DFT results

YGaAlN3 [Cm] was studied in PBE, where its cell volume V equals 314.4 Å³, its number of formula units Z equals 4 and its volume per atom equals 13.10 Å³.
BaLaBi intermetallic [#139] was studied in MACE-MPA-0 (machine-learned potential), where its unit cell volume equals 479.0 Å³ and its number of formula units Z equals 4.
Ca4Ni3Cr(P2O7)4 [P1] was studied in r²SCAN+U, where its cell volume (44 atoms) equals 501.2 Å³.
Within PBEsol, HfTiNi2Si2 (hafnium titanium nickel silicide) [#8] is found to have a volume of the conventional unit cell of 177.8 Å³, a number of atoms in the cell of 12 and a volume per atom of 14.82 Å³.
ZrCoGe2 (zirconium cobalt germanide) [#129] was studied in LDA, where its unit-cell volume equals 122.1 Å³ and its number of formula units Z equals 2.
PbReO4Cl [#12] was studied in r²SCAN+rVV10, where its cell volume V equals 584.9 Å³, its number of atoms in the cell equals 28 and its volume per atom equals 20.89 Å³.
Within PBEsol, MnFeCo2Ge2 (manganese iron cobalt germanide) [#26] is found to have a unit cell volume of 144.1 Å³, a number of formula units Z of 2 and a volume per atom of 12.01 Å³.
Within r2SCAN, K3Li(SeO4)2 [#164] is found to have a cell volume of 208.7 Å³ and a number of formula units Z of 1.
TaAgPtPd intermetallic [#119] was studied in LDA, where its unit cell volume (8 atoms) equals 122.0 Å³ and its volume per atom equals 15.25 Å³.
Within r²SCAN+U, RbCoO2 (rubidium cobalt oxide) [#122] is found to have a unit cell volume (16 atoms) of 257.0 Å³ and a volume per atom of 16.06 Å³.
LaLu3Se4F4 [#44] was studied in r2SCAN, where its unit cell volume (Z = 2) equals 441.2 Å³.
Within HSE12, Ta6MoW4Co intermetallic [#44] is found to have a volume of the conventional unit cell of 392.0 Å³ and a number of formula units Z of 2.
Within GFN1-xTB (tight binding), CoNi3Si4 (cobalt nickel silicide) [#6] (remark: doubtful: it relaxed to a cell whose proportions differ from the given one's by over 8%) is found to have a volume of the conventional unit cell (8 atoms) of 106.4 Å³.
Within r2SCAN, NaLi2Lu3S6 (sodium lithium lutetium sulfide) [#12] is found to have a conventional cell volume (24 atoms) of 484.9 Å³.
GeSnSTe [#123] was studied in r2SCAN, where its cell volume V equals 105.5 Å³ and its number of formula units Z equals 1.
Sc2TiNbGe2 (scandium titanium niobium germanide) [#115] was studied in MACE-MPA-0 (machine-learned potential), where its volume of the conventional unit cell equals 111.2 Å³, its number of atoms in the cell equals 6 and its volume per atom equals 18.53 Å³.
Within MACE-MPA-0 (machine-learned potential), PdNiAlBi intermetallic [#31] is found to have a unit cell volume (Z = 2) of 139.5 Å³.
Within r2SCAN, Bi2Ti2O7 (bismuth titanium oxide) [#46] is found to have a unit cell volume of 572.9 Å³ and a number of atoms in the cell of 44.
La2NH3 [Pn-3m] was studied in HSE06, where its conventional cell volume (12 atoms) equals 184.0 Å³.
AgFeSe2 (silver iron selenide) [#33] was studied in r²SCAN+rVV10, where its conventional cell volume (Z = 4) equals 378.7 Å³.
MnO(OH)2 [#9] was studied in r²SCAN+U, where its conventional cell volume equals 183.6 Å³, its number of formula units Z equals 4 and its volume per atom equals 7.650 Å³.
C6HF5O [#9] was studied in LDA, where its unit cell volume (156 atoms) equals 1579 Å³ and its volume per atom equals 10.12 Å³.
Mg3ZnCd [Cm] was studied in rMS-RPBEl, where its unit-cell volume equals 213.5 Å³ and its number of formula units Z equals 2.
Mo2Ge (molybdenum germanide) [#140] was studied in r2SCAN, where its unit cell volume equals 183.5 Å³ and its number of atoms in the cell equals 12.